AlGa2 (I4/mmm)
functional: DFT (PBEsol)
unit cell volume: 102.3 Å³
number of atoms in the cell: 6

Mg4TaNbN6 (#5)
functional: r2SCAN meta-GGA
unit cell volume: 249.6 Å³
number of atoms in the cell: 24

NiSe (#176)
functional: MACE-MPA-0 (machine-learned potential)
volume of the conventional unit cell (Z = 6): 253.3 Å³

AuSb (#194)
functional: r²SCAN+rVV10
unit cell volume: 93.40 Å³
number of atoms in the cell: 4

ilmenite-type MgSnO3 (R-3)
functional: DFT-LDA
unit-cell volume (hexagonal axes, 30 atoms): 328.2 Å³

HfTiMo2Si4 (Pm)
functional: r2SCAN meta-GGA
unit cell volume: 119.1 Å³
number of formula units Z: 1

Cu3SbSe4 (#121)
functional: r²SCANh
unit cell volume (16 atoms): 360.3 Å³

TaTiSi (#127)
functional: r²SCAN+SOC
conventional cell volume (Z = 4): 187.9 Å³
volume per atom: 15.66 Å³

Ti8ZnC4 (#87)
functional: PET-OMAD-S (machine-learned potential)
volume of the conventional unit cell (26 atoms): 338.5 Å³

c-BN
functional: WC
unit cell volume: 47.35 Å³
number of formula units Z: 4
volume per atom: 5.918 Å³

PdGaS3 (#55)
functional: r²SCAN+rVV10
unit cell volume: 417.0 Å³
number of formula units Z: 4

CaAl2Te4 (#97)
functional: r²SCAN+rVV10
unit cell volume: 440.3 Å³
number of formula units Z: 2
volume per atom: 31.45 Å³